We ran r2SCAN+rVV10 on K₂CsOI (space group P4/mmm) and found that its energy above the ground-state hull is 55 meV per atom, its cohesive energy E_c is 2.79 eV per atom, its ρ_calc is 3.58 g/cm³ and its spin-orbit-corrected formation energy per atom is -1.402 eV per atom.

When C₄H₁₀N₁₂O₈ (space group C2/c) is calculated with r2SCAN+rVV10, the energy above the ground-state hull is 565 meV per atom, the cohesive energy E_c is 4.10 eV per atom and the ρ_calc is 1.80 g/cm³.

When TlKF₂ (space group P2₁/m) is calculated with DFT-r2SCAN, the energy above the ground-state hull is 24 meV per atom, the cohesive energy E_c is 3.55 eV per atom, the ρ_calc is 5.78 g/cm³ and the spin-orbit-corrected formation energy per atom is -2.339 eV per atom.

When Sn₃Ag₂Te₄ (space group C2/m) is calculated with r2SCAN+rVV10, the energy above the ground-state hull is 41 meV per atom, the cohesive energy E_c is 3.15 eV per atom, the ρ_calc is 6.91 g/cm³ and the spin-orbit-corrected formation energy per atom is -0.165 eV per atom.

When C₁₂H₁₈Au₂CuN₆ (space group P2₁) is calculated with r2SCAN+rVV10, the energy above the ground-state hull is 219 meV per atom, the cohesive energy E_c is 4.50 eV per atom, the ρ_calc is 2.88 g/cm³ and the spin-orbit-corrected formation energy per atom is -0.008 eV per atom.

In the lab, Sn3HgCs2Se8 (P212121) shows a density of 5.194 g/cm³ (orthorhombic, X-ray). When Sn₃HgCs₂Se₈ (space group P2₁2₁2₁) is calculated with r2SCAN+rVV10, the energy above the ground-state hull is 0.0 meV per atom, the cohesive energy E_c is 3.17 eV per atom, the ρ_calc is 5.17 g/cm³ and the spin-orbit-corrected formation energy per atom is -0.722 eV per atom.

As measured, AgBiSe2 (P-3m1) has a density of 7.95 g/cm³ (300 K, X-ray density) and a formation enthalpy of -94.1 kJ/mol, or -0.244 eV/atom (298 K, EMF). We ran r2SCAN+rVV10 on AgBiSe2 (space group Fdd2) and found that its energy above the ground-state hull is 42 meV per atom, its cohesive energy E_c is 3.07 eV per atom, its ρ_calc is 7.93 g/cm³ and its spin-orbit-corrected formation energy per atom is -0.232 eV per atom.

When CrAc₂TeO₈ (space group P-1) is calculated with DFT-r2SCAN, the energy above the ground-state hull is 129 meV per atom, the cohesive energy E_c is 5.46 eV per atom, the ρ_calc is 7.07 g/cm³ and the spin-orbit-corrected formation energy per atom is -2.492 eV per atom.

We ran r2SCAN+rVV10 on USm₆S₁₂ (space group R-3) (remark: 4f levels left out) and found that its energy above the ground-state hull is 75 meV per atom and its ρ_calc is 5.30 g/cm³.

We ran r2SCAN+rVV10 on C20H16ClNO (space group P-1) and found that its energy above the ground-state hull is 218 meV per atom, its cohesive energy E_c is 5.20 eV per atom and its ρ_calc is 1.47 g/cm³.

When NiBiB₃O₇ (space group Aem2) is calculated with r2SCAN+U, the energy above the ground-state hull is 0.0 meV per atom, the ρ_calc is 6.20 g/cm³ and the spin-orbit-corrected formation energy per atom is -2.177 eV per atom.

We ran r2SCAN+U on PuScRbBr₆ (space group P-31c) and found that its energy above the ground-state hull is 5 meV per atom and its ρ_calc is 4.05 g/cm³.

When TlNa₂KCl₄ (space group P2/m) is calculated with r2SCAN+rVV10, the energy above the ground-state hull is 28 meV per atom, the cohesive energy E_c is 3.27 eV per atom, the ρ_calc is 3.43 g/cm³ and the spin-orbit-corrected formation energy per atom is -1.899 eV per atom.

When Hg₂TlBr₅ (space group Cmcm) is calculated with r2SCAN+rVV10, the energy above the ground-state hull is 34 meV per atom, the cohesive energy E_c is 2.03 eV per atom, the ρ_calc is 6.57 g/cm³ and the spin-orbit-corrected formation energy per atom is -0.595 eV per atom.

When LiCO₂Br (space group Pmmn) is calculated with r2SCAN+rVV10, the energy above the ground-state hull is 47 meV per atom, the cohesive energy E_c is 4.78 eV per atom and the ρ_calc is 2.52 g/cm³.

We ran DFT-r2SCAN on ThCeBa₂O₆ (space group P2₁/c) and found that its energy above the ground-state hull is 8 meV per atom, its cohesive energy E_c is 6.63 eV per atom, its ρ_calc is 6.96 g/cm³ and its spin-orbit-corrected formation energy per atom is -3.527 eV per atom.

When AuTeCl₇ (space group P-1) is calculated with r2SCAN+rVV10, the energy above the ground-state hull is 0.0 meV per atom, the cohesive energy E_c is 2.39 eV per atom, the ρ_calc is 3.80 g/cm³ and the spin-orbit-corrected formation energy per atom is -0.666 eV per atom.

When Zr₂AgTl₃Se₆ (space group C2/m) is calculated with r2SCAN+rVV10, the energy above the ground-state hull is 24 meV per atom, the cohesive energy E_c is 4.18 eV per atom, the ρ_calc is 7.32 g/cm³ and the spin-orbit-corrected formation energy per atom is -0.950 eV per atom.

When MnK₄O₄ (space group P-1) is calculated with r2SCAN+U, the energy above the ground-state hull is 0.0 meV per atom and the ρ_calc is 2.80 g/cm³.

When Eu₂B₅O₉(OH)·H₂O (space group P1) is calculated with DFT-r2SCAN, the energy above the ground-state hull is 7 meV per atom, the cohesive energy E_c is 5.98 eV per atom and the ρ_calc is 4.30 g/cm³.

We ran DFT-r2SCAN on Ca₃SrGe₂ (space group Pmc2₁) and found that its energy above the ground-state hull is 6 meV per atom, its cohesive energy E_c is 3.35 eV per atom and its ρ_calc is 3.35 g/cm³.

When Ga₄SrBaO₈ (space group P-31m) is calculated with DFT-r2SCAN, the energy above the ground-state hull is 15 meV per atom, the cohesive energy E_c is 5.16 eV per atom and the ρ_calc is 5.15 g/cm³.

When Hg₃Fr₂Te₂ (space group C2/m) is calculated with r2SCAN+rVV10, the energy above the ground-state hull is 55 meV per atom, the ρ_calc is 7.73 g/cm³ and the spin-orbit-corrected formation energy per atom is -0.579 eV per atom.

We ran DFT-r2SCAN on ScPuNp₂P₄ (space group P2/m) and found that its energy above the ground-state hull is 0.0 meV per atom, its cohesive energy E_c is 5.24 eV per atom, its ρ_calc is 8.15 g/cm³ and its spin-orbit-corrected formation energy per atom is -1.534 eV per atom.

When Cs₃NaO₈ (space group I-42m) is calculated with DFT-r2SCAN, the energy above the ground-state hull is 44 meV per atom, the cohesive energy E_c is 3.04 eV per atom and the ρ_calc is 3.55 g/cm³.

When InK₂CsO₃ (space group C2/m) is calculated with DFT-r2SCAN, the energy above the ground-state hull is 25 meV per atom, the cohesive energy E_c is 3.44 eV per atom and the ρ_calc is 4.07 g/cm³.

We ran DFT-r2SCAN on ZrSmF₇ (space group P2₁/c) (remark: 4f levels left out) and found that its energy above the ground-state hull is 21 meV per atom and its ρ_calc is 4.37 g/cm³.

We ran r2SCAN+rVV10 on C₁₃H₁₁ClF₂N₂O₃ (space group P-1) and found that its energy above the ground-state hull is 314 meV per atom, its cohesive energy E_c is 4.94 eV per atom and its ρ_calc is 1.66 g/cm³.

When Al₂Ba₅Se₈ (space group Cmce) is calculated with r2SCAN+rVV10, the energy above the ground-state hull is 0.0 meV per atom, the cohesive energy E_c is 4.69 eV per atom and the ρ_calc is 5.09 g/cm³.

When HfTe₆Cl₆ (space group Pbcm) is calculated with r2SCAN+rVV10, the energy above the ground-state hull is 0.0 meV per atom, the cohesive energy E_c is 3.29 eV per atom, the ρ_calc is 4.88 g/cm³ and the spin-orbit-corrected formation energy per atom is -1.011 eV per atom.

We ran DFT-r2SCAN on InPtHfLi (space group F-43m) and found that its energy above the ground-state hull is 0.0 meV per atom, its cohesive energy E_c is 4.83 eV per atom, its ρ_calc is 12.14 g/cm³ and its spin-orbit-corrected formation energy per atom is -0.828 eV per atom.

We ran r2SCAN+rVV10 on Rb₄Br₃Cl (space group Pm-3m) and found that its energy above the ground-state hull is 11 meV per atom, its cohesive energy E_c is 3.18 eV per atom and its ρ_calc is 3.29 g/cm³.